First-principles data

D011 nickel trialuminide was studied in r2SCAN, for the best-conducting or the mean polarisation (remark: above a zero of ε1 at 1.12 eV that is too damped to count), where its lowest plasmon energy for the electric field along the most conductive direction or averaged over directions equals 17.53 eV.
Ho5Tl4 (P63/mcm) was studied in r2SCAN, for the best-conducting or the mean polarisation (remark: above a zero of ε1 at 0.53 eV that is too damped to count), where its lowest plasmon energy for the electric field along the most conductive direction or averaged over directions equals 11.47 eV.
Within r2SCAN, for the best-conducting or the mean polarisation, Zr4Zn2O (zirconium zinc oxide) (C2/m) (remark: above a zero of ε1 at 1.13 eV that is too damped to count) is found to have a lowest plasmon energy for the electric field along the most conductive direction or averaged over directions of 15.75 eV.